Within DFT (PBEsol), CdIn$_4$P$_4$Se (R3m) (remark: without LO-TO splitting) is found to have a top optical phonon of 323 cm-1.
ScRu$_2$Sb$_2$ (I4/mmm) was studied in PET-MAD-S 1.6 (machine-learned potential) (remark: without LO-TO splitting), where its top optical phonon equals 270 cm-1.
Within EAM (force field), W$_4$Pd$_5$Pt$_3$ (C2) (remark: without LO-TO splitting) is found to have a top optical phonon of 188 cm-1.
HfCuGe (P6$_3$mc) (on the lattice of HfCuSn) was studied in r2SCAN meta-GGA (remark: without LO-TO splitting), where its top optical phonon equals 167 cm-1.
TiBi$_2$Sb (Cmc2$_1$) was studied in HSE06 hybrid DFT (remark: without LO-TO splitting), where its top optical phonon equals 210 cm-1.
Within PET-OMat-S (machine-learned potential), Cd5Se3Te2 (Immm) (remark: without LO-TO splitting) is found to have a top optical phonon of 140 cm-1.
Within r2SCAN+rVV10, YInGeS$_4$ (P2$_1$) (remark: without LO-TO splitting) is found to have a top optical phonon of 414 cm-1.
Within PET-MAD-S 1.6 (machine-learned potential), Fr$_3$Rb$_2$AgSbP (R3m) (remark: without LO-TO splitting) is found to have a top optical phonon of 282 cm-1.
Within SG4, lithium hexafluorostannate (P$\bar{3}$1m) (remark: without LO-TO splitting) is found to have a top optical phonon of 547 cm-1.
Li$_2$RhGa (F$\bar{4}$3m) (+2.4% biaxial strain in the (001) plane) was studied in MACE-MPA-0 (machine-learned potential) (remark: without LO-TO splitting), where its top optical phonon equals 410 cm-1.
Within HSEsol, AgBi$_3$O$_6$ (P2/m) (remark: without LO-TO splitting) is found to have a top optical phonon of 610 cm-1.
Within rVV10, tantala (Pmmn) (remark: doubtful; without LO-TO splitting) is found to have a top optical phonon of 970 cm-1.
Within MEAM (force field), V7Co6 (R-3m) (remark: without LO-TO splitting) is found to have a top optical phonon of 340 cm-1.
PtO$_2$F$_2$ (P$\bar{1}$) was studied in rVV10 (remark: without LO-TO splitting), where its top optical phonon equals 982 cm-1.
Within MACE-MPA-0 (machine-learned potential), Mg$_4$CdHgS$_6$ (P1) (remark: without LO-TO splitting) is found to have a top optical phonon of 320 cm-1.
PdNiGe (P4/nmm) (+1.5% biaxial strain in the (110) plane, other dimensions held) was studied in PET-OMAD-S (machine-learned potential) (remark: without LO-TO splitting), where its top optical phonon equals 281 cm-1.
Within DFT (PBEsol), BeCdZn$_2$Se$_4$ (Cm) (remark: without LO-TO splitting) is found to have a top optical phonon of 492 cm-1.
Within DFT (PBEsol), MnNi6Cu (P4/mmm) (remark: without LO-TO splitting) is found to have a top optical phonon of 299 cm-1.
kullerudite (nickel diselenide) was studied in DFT-LDA (remark: without LO-TO splitting), where its top optical phonon equals 230 cm-1.
SrAg$_2$PbS$_4$ (I$\bar{4}$2m) (+1.5% uniaxial strain along [100]) was studied in r2SCAN meta-GGA (remark: without LO-TO splitting), where its top optical phonon equals 296 cm-1.
Pb$_4$MgS$_5$ (R$\bar{3}$m) (at 0.5 GPa) was studied in PET-MAD-S 1.6 (machine-learned potential) (remark: without LO-TO splitting), where its top optical phonon equals 305 cm-1.
CsGeBiBr$_6$ (P312) was studied in HISS (remark: without LO-TO splitting), where its top optical phonon equals 176 cm-1.
Within PET-OMat-S (machine-learned potential), ordered MnAl$_{2.5}$Ga$_{0.5}$ (Pbam) (remark: not the ground state; without LO-TO splitting) is found to have a top optical phonon of 357 cm-1.
IrNiCu (I4mm) (on the lattice of CoNiCu) was studied in DFT (PBEsol) (remark: without LO-TO splitting), where its top optical phonon equals 333 cm-1.
Within HSE06 hybrid DFT, L10 VPt (+1.5% biaxial strain in the (100) plane) (remark: without LO-TO splitting) is found to have a top optical phonon of 221 cm-1.
Within MACE-MPA-0 (machine-learned potential), ReMoPSb$_3$ (Cm) (remark: without LO-TO splitting) is found to have a top optical phonon of 260 cm-1.
Within DFT (PBEsol), LaAgAl$_6$ (P4/mmm) (remark: without LO-TO splitting) is found to have a top optical phonon of 425 cm-1.
Within DFT-LDA, gamma-gallium selenide (R3m) (+1.6% uniaxial strain along [11-20]) (remark: without LO-TO splitting) is found to have a top optical phonon of 307 cm-1. In experiments on unstrained GaSe (γ, R3m), the highest zone-centre phonon is 307.4 cm⁻¹ (single crystal, 298 K, A1 mode, Raman scattering).
SeO3 (P6322) was studied in r2SCAN meta-GGA (remark: without LO-TO splitting), where its top optical phonon equals 660 cm-1.
Within PET-OMat-S (machine-learned potential), Sc3Pt2In (P4/mmm) (remark: without LO-TO splitting) is found to have a top optical phonon of 260 cm-1.
CuGa$_3$As$_2$Se$_2$ (P$\bar{4}$m2) (at 1.5 GPa) was studied in DFT (PBEsol) (remark: without LO-TO splitting), where its top optical phonon equals 277 cm-1.
Within r2SCAN+D3(BJ), ordered Si$_{0.5}$Ge$_{0.5}$Cl$_2$ (Pmn2$_1$) (+1% biaxial strain in the (100) plane) (remark: without LO-TO splitting) is found to have a top optical phonon of 609 cm-1.